Calculated properties

| formula | symmetry | functional | compression modulus [GPa] |
|---|---|---|---|
| La3N2 | P-3m1 | r2SCAN+rVV10 | 62 |
| Fe2AlSi | P4/mmm | MACE-MPA-0 (machine-learned potential) | 226 |
| TaCoIrAl5 | Pmm2, no. 25 | GGA-PBEsol | 161 |
| Mn5Ga2Si | I4/mmm | r²SCAN | 127 |
| Mn3WB8 | Fmmm, no. 69 | GGA-PBEsol | 283 |
| C16H12MnN8 | C2/c, no. 15 | r2SCAN+rVV10 | 13 |
| Cs2FeCl4 | I4/mmm, no. 139 | r2SCAN+U+rVV10 | 23 |
| Rb2Li2TeSe | Imma, no. 74 | GGA-PBEsol | 20 |